DFT results

crystal & space group & functional & result \\
\hline
ZnNi2O4 & Fd-3m & DFT-PBE & cell volume V 567.9 Å³; number of atoms in the cell 56; volume per atom 10.14 Å³ \\
monoclinic LaCu$_{5}$S$_{4}$ & P2/c & DFT-PBE & cell volume V (Z = 2) 360.6 Å³ \\
tetragonal LaRuAsO & P4/nmm & DFT (r2SCAN) & cell volume V 145.7 Å³; number of formula units Z 2 \\
hexagonal Au$_{2}$Sb & P6$_{3}$/mmc & DFT (r2SCAN) & cell volume V (6 atoms) 131.4 Å³ \\
monoclinic Sn$_{4}$Se$_{3}$SC$_{4}$N$_{4}$F$_{4}$ & Pm & r²SCAN+rVV10 & cell volume V (20 atoms) 402.6 Å³; volume per atom 20.13 Å³ \\
tetragonal KNa$_{2}$CuO$_{2}$ & I4mm & r²SCAN+rVV10 & cell volume V (Z = 2) 198.0 Å³ \\
monoclinic ordered Sn$_{0.5}$Ge$_{0.125}$Si$_{0.375}$ & Pm & GFN1-xTB (tight binding) & cell volume V 216.5 Å³; number of atoms in the cell 8 \\
CuPt-ordered In2PAs & R3m & DFT-PBEsol & cell volume V (hexagonal axes, 12 atoms) 321.5 Å³; volume per atom 26.79 Å³ \\
rhombohedral InAl$_{3}$O$_{6}$ & R3 & DFT (LDA) & cell volume V (hexagonal axes) 277.9 Å³; number of formula units Z 3 \\
Be3WN4 & Pnma & DFT (r2SCAN) & cell volume V (32 atoms) 294.1 Å³ \\
HgIn4P4Se & R3m & DFT (r2SCAN) & cell volume V (hexagonal axes, 30 atoms) 791.8 Å³ \\
Mg2CdZnTe4 & R3m & MS0 & cell volume V (hexagonal axes) 786.0 Å³; number of formula units Z 3 \\
chalcopyrite silver gallium telluride & - & vdW-DF2 & cell volume V 560.8 Å³; number of atoms in the cell 16 \\
trigonal ordered Mg$_{0.25}$Cd$_{0.5}$Zn$_{0.25}$S & P3m1 & DFT-PBEsol & cell volume V 182.7 Å³; number of atoms in the cell 8; volume per atom 22.84 Å³ \\
orthorhombic Mg$_{2}$TiSiN$_{4}$ & Pmn2$_{1}$ & DFT (r2SCAN) & cell volume V (16 atoms) 183.3 Å³ \\
Al2GaBAs4 & Pmm2 & PET-OMAD-S (machine-learned potential) & cell volume V (Z = 1) 162.4 Å³ \\